According to r2SCAN, HfZrPd₂Ag₂In₂ [P4̄m2, #115] has a product of resistivity and electron mean free path along the least favourable axis of 18.1 ×10⁻¹⁶ Ω m². At the r2SCAN level, HfCu₄Si₂ [P4₂/mnm, #136] shows a d_NN(Cu–Si) of 2.34 Å and a d_NN(Hf–Si) of 2.83 Å. At the r²SCAN+rVV10 with HSE06 band edges level, a BaNbO₃(100) contact on Cu₂ZnSiTe₄(001) (remark: this method failed a lab check: a barrier's change between two metals on one substrate) shows a Φ_Bn of -0.01 eV and a Φ_Bp of 0.89 eV. At the r2SCAN level, ScCu₅Zn₂ [P4/mmm, #123] shows a modulus of rigidity of 42.9 GPa, a modulus of elasticity in tension of 115 GPa, a Poisson ratio (ν) of 0.34, a ρ of 7.72 g/cc, a bulk modulus of 122 GPa and a universal elastic anisotropy index of 3.3. At the r2SCAN level, Ba₂(TeO₂)(TeO₃) [Pm, #6] (remark: signs depend on the cell's orientation) shows a d11 coefficient of -9.7 pC/N, a d12 coefficient of 3.5 pC/N, a d13 coefficient of 2.4 pC/N, a d15 coefficient of -1.6 pC/N, a d24 coefficient of 36.8 pC/N and a d26 coefficient of -40.2 pC/N. At the HSE06 level, CsCO3 [P21/c] shows a computed lowest direct bandgap of 6.53 eV and a computed band gap with SOC of 6.48 eV. At the r2SCAN level, the 151Eu Mössbauer spectrum of EuSbO2I [Cmcm] shows a Eu isomer shift relative to EuF₃ of -13.1 mm/s, a Eu Mössbauer quadrupole coupling constant e²qQ of 7.47 mm/s, a europium electric field gradient (V_zz) of 5.95 ×10²¹ V/m² and an electric field gradient asymmetry η at the europium nucleus of 0.45. According to r2SCAN, AcCmN₂ [R3̄m, #166] has a L* of 57, a CIE a* of -1, a CIE 1976 b* coordinate of 2 and a C*_ab of 2. According to r2SCAN, Ti3Mo3B4 [Amm2] has an unscreened Drude plasma energy of 3.86 eV, an unscreened plasma energy (minimum over polarisation directions) of 2.98 eV, an energy of the lowest plasmon mode of 22.70 eV, a fraction of incident sunlight absorbed by an opaque specimen of 44 %, a visible light transmittance of a 10 nm film of 17 % and a spectral width of the hyperbolic regime of 0.00 eV. At the r²SCAN+rVV10 with HSE06 band edges level, the RuIn₃(001)/barium hexafluorosilicate (101̄0) heterojunction shows a valence-band offset (film minus the substrate) of 6.40 eV and a conduction-band offset (film minus the substrate) of -3.36 eV. According to r²SCAN+U, MnSc₂VO₆ [P1, #1] has a V a-axis RMS displacement at 298 K of 0.064 Å, a root mean square displacement (RMSD) of V along the crystallographic b axis at 298 K of 0.062 Å, an rms vibrational amplitude of vanadium in the c direction at 298 K of 0.064 Å, an O a-axis RMS displacement at 298 K of 0.073 Å, a root mean square displacement (RMSD) of O along the crystallographic b axis at 298 K of 0.075 Å and an rms vibrational amplitude of oxygen in the c direction at 298 K of 0.078 Å. At the HSE06 level, K₂PbHgO₄ [P2/m, #10] shows a computed bandgap of 1.35 eV. At the r2SCAN level, LaZn₂As₂ [P3̄m1, #164] shows an average interband ε₂ between 800 and 2500 nm of 9.4. At the r2SCAN level, Ta₂AuZn [Cmm2, #35] shows an electron-phonon interaction constant lambda of 0.648 and an electron mean free path at 300 K of 5.357 nm. According to PBEsol, SnSiO4 [Cmmm] (+4.5% shear strain between [001] and [010]) has an E_strain of 5.068 meV/atom and a τ of 3.624 GPa. According to HSE06, LiPbYS₃ [C2/m, #12] has a computed bandgap of 2.34 eV. At the PBEsol level, Cs2H4AsP [Imm2] shows a ΔE_f of -0.28 eV per atom. At the r²SCAN+rVV10 level, Sc2Ni2Cu [Immm] shows a compression modulus of 125 GPa. At the MACE-MPA-0 (machine-learned potential) level, Pt₅Ag [Cmmm, #65] shows a softest optical mode frequency at q = 0 (negative if unstable) of 83.01 cm-1. At the PBEsol level, gallium sesquisulfide [Cm, #8] (remark: doubtful) shows a hole eff. mass (directional harmonic avg.) of 1.041 m_0. According to PBEsol, barium nickel tantalate [P3̄m1, #164] has an ion-clamped dielectric constant of 5.58. At the r²SCAN+rVV10 level, FrSnSb [P6₃mc, #186] shows a mean Bader atomic volume of francium of 45.1 Å³, a mean Bader atomic volume of tin of 38.2 Å³ and a mean Bader atomic volume of antimony of 42.2 Å³. According to r²SCAN+U, MgCoF₄ [I4̄2m, #121] has a ΔE_f of -3.02 eV per atom. According to r²SCAN+rVV10, Rb3NaTl2Cl6 [C2/m] has an energy above the convex hull of 37 meV/atom, an energy of cohesion of 3.22 eV per atom, a ρ of 3.93 g/cc and a formation energy with SOC of -1.837 eV per atom.